{"compound": "Ti3SnC", "space_group": "No. 63", "system": "neutral C vacancy, C-rich conditions", "method": "r2SCAN", "formation energy before relaxation [eV]": 3.37, "ΔM_tot [Bohr magnetons]": 0.0}
{"compound": "Sr2InTaO6", "space_group": "C2/m", "system": "neutral Ta vacancy, Ta-rich", "method": "r2SCAN", "formation energy before relaxation [eV]": 19.89, "ΔM_tot [Bohr magnetons]": 1}
{"compound": "LaTa3O9", "space_group": "No. 62", "system": "neutral O vacancy, 8d (0.03, 0.03, 0.16), O-rich chemical potentials", "method": "r2SCAN", "formation energy before relaxation [eV]": 6.22, "ΔM_tot [Bohr magnetons]": 0.0}
{"compound": "Nb6Zn7", "space_group": "R-3m", "system": "neutral Nb vacancy, site 6c at 0 0 0.35, Nb-rich", "method": "r2SCAN", "formation energy before relaxation [eV]": 2.84, "ΔM_tot [Bohr magnetons]": 0.0}
{"compound": "NbRuB", "space_group": "No. 51", "system": "neutral B vacancy, 2e (0.25, 0, 0.55), B-rich environment", "method": "r2SCAN", "formation energy before relaxation [eV]": 1.28, "ΔM_tot [Bohr magnetons]": 0.0}
{"compound": "ErPd2Si", "space_group": "No. 62", "system": "neutral Si vacancy, Si-rich conditions", "method": "r2SCAN", "formation energy before relaxation [eV]": 2.57, "change in total magnetic moment excluding 4f moments [Bohr magnetons]": 0.0}
{"compound": "proustite (silver thioarsenite)", "system": "neutral Ag vacancy, Ag-rich conditions", "method": "r2SCAN", "formation energy before relaxation [eV]": 0.52}
{"compound": "Sr2Sb", "space_group": "I4/mmm", "system": "neutral Sb vacancy, Sb-rich", "method": "r²SCAN+rVV10", "formation energy before relaxation [eV]": 4.38}
{"compound": "Ca4In2N", "space_group": "No. 141", "system": "neutral Ca vacancy, 8e (0, 0.25, 0.79), Ca-rich environment", "method": "r2SCAN", "formation energy before relaxation [eV]": 3.03}
{"compound": "BiCuF6", "space_group": "R-3", "system": "neutral F vacancy, F-rich", "method": "r2SCAN", "formation energy before relaxation [eV]": 2.53, "ΔM_tot [Bohr magnetons]": 1}
{"compound": "beta-bismuth niobate", "system": "neutral Bi vacancy, 2i site at (0.27, 0.12, 0.63), Bi-rich conditions", "method": "r2SCAN", "formation energy before relaxation [eV]": 8.82, "ΔM_tot [Bohr magnetons]": 1}
{"compound": "BiGaO3", "space_group": "No. 54", "system": "neutral O vacancy, 8f (0.1, 0.23, 0.95), under oxygen-rich growth conditions", "method": "r2SCAN", "formation energy before relaxation [eV]": 4.49, "ΔM_tot [Bohr magnetons]": 0.0}
{"compound": "Zr3Al3N", "space_group": "Fd-3m", "system": "neutral N vacancy, N-rich", "method": "r2SCAN", "formation energy before relaxation [eV]": 4.19, "ΔM_tot [Bohr magnetons]": 0.0}
{"compound": "Pd5Ga3", "space_group": "No. 55", "system": "neutral Ga vacancy, 4h site at (0.15, 0.85, 0.5), Ga-rich conditions", "method": "r2SCAN", "formation energy before relaxation [eV]": 1.63, "ΔM_tot [Bohr magnetons]": 0.0}
{"compound": "Cs2AcPuO6", "space_group": "No. 225", "system": "neutral Ac vacancy, Ac-rich conditions", "method": "r2SCAN", "formation energy before relaxation [eV]": 14.38, "ΔM_tot [Bohr magnetons]": 1}
{"compound": "NdScSi", "space_group": "No. 139", "system": "neutral Nd vacancy, Nd-rich conditions", "method": "r2SCAN", "formation energy before relaxation [eV]": 3.69}
{"compound": "tetragonal molybdenum dioxide", "system": "neutral O vacancy, O-rich conditions", "method": "r²SCAN+U", "formation energy before relaxation [eV]": 5.11, "ΔM_tot [Bohr magnetons]": 2}
{"compound": "Al4TiO8", "space_group": "No. 12", "system": "neutral O vacancy, 4i site at (0.36, 0, 0.54), O-rich conditions", "method": "r2SCAN", "formation energy before relaxation [eV]": 7.33, "ΔM_tot [Bohr magnetons]": 2}
{"compound": "FeCo3", "space_group": "P4/mmm", "system": "neutral Co vacancy, site 2g at 0 0 0.38, Co-rich", "method": "r2SCAN", "formation energy before relaxation [eV]": 1.72, "ΔM_tot [Bohr magnetons]": -2.3}
{"compound": "B2 ScAl", "space_group": "No. 221", "system": "neutral Al vacancy, Al-rich conditions", "method": "r2SCAN", "formation energy before relaxation [eV]": 1.76, "ΔM_tot [Bohr magnetons]": 0.0}
{"compound": "NbCo2B", "space_group": "No. 14", "system": "neutral B vacancy, B-rich conditions", "method": "r2SCAN", "formation energy before relaxation [eV]": 2.48, "ΔM_tot [Bohr magnetons]": 0.2}
{"compound": "Ti2Te", "space_group": "No. 12", "system": "neutral Te vacancy, 4i site at (0.43, 0, 0.8), Te-rich conditions", "method": "r2SCAN", "formation energy before relaxation [eV]": 3.43, "ΔM_tot [Bohr magnetons]": 1.5}
{"compound": "CaTe3O8", "space_group": "No. 15", "system": "neutral O vacancy, 8f (0.1, 0.24, 0.12), under oxygen-rich growth conditions", "method": "r2SCAN", "formation energy before relaxation [eV]": 2.95, "ΔM_tot [Bohr magnetons]": 0.0}
{"compound": "wurtzstannite Cu2HgGeS4", "system": "neutral S vacancy, 2a site (0, 0.34, 0.09), S-rich conditions", "method": "r2SCAN", "formation energy before relaxation [eV]": 2.88, "ΔM_tot [Bohr magnetons]": 0.0}
{"compound": "Mg2Rh5ZnB2", "space_group": "No. 127", "system": "neutral Mg vacancy, Mg-rich conditions", "method": "r2SCAN", "formation energy before relaxation [eV]": 3.29, "ΔM_tot [Bohr magnetons]": 0.0}
{"compound": "Bi3O2S3", "space_group": "No. 139", "system": "neutral S vacancy, 4e (0, 0, 0.48), S-rich environment", "method": "r²SCAN+rVV10", "formation energy before relaxation [eV]": 1.27, "ΔM_tot [Bohr magnetons]": 0.0}
{"compound": "K3Dy2YTe6", "space_group": "No. 12", "system": "neutral Dy vacancy, Dy-rich conditions", "method": "r²SCAN+rVV10", "formation energy before relaxation [eV]": 7.69}
{"compound": "Hf2Ni12P7", "space_group": "No. 174", "system": "neutral P vacancy, 1e site (2/3, 1/3, 0), P-rich limit", "method": "r2SCAN", "formation energy before relaxation [eV]": 2.15, "ΔM_tot [Bohr magnetons]": 0.0}
{"compound": "Heusler Ru2MnGa", "space_group": "No. 225", "system": "neutral Ru vacancy, Ru-rich conditions", "method": "r2SCAN", "formation energy before relaxation [eV]": 2.00, "ΔM_tot [Bohr magnetons]": 0.5}
{"compound": "AgVP2S6", "space_group": "No. 13", "system": "neutral S vacancy, Wyckoff site 4g, x = 0.28, y = 0.1, z = 0.99, sulfur-rich environment", "method": "r²SCAN+rVV10", "formation energy before relaxation [eV]": 1.16, "ΔM_tot [Bohr magnetons]": 0.0}
{"compound": "Mg3MnTe4", "space_group": "No. 115", "system": "neutral Mn vacancy, Mn-rich conditions", "method": "r²SCAN+rVV10", "formation energy before relaxation [eV]": 3.24, "ΔM_tot [Bohr magnetons]": 3}
{"compound": "EuMgH4", "space_group": "No. 36", "system": "neutral H vacancy, 4a site (0, 0.07, 0.6), H-rich conditions", "method": "r2SCAN", "formation energy before relaxation [eV]": 1.17, "ΔM_tot [Bohr magnetons]": -1}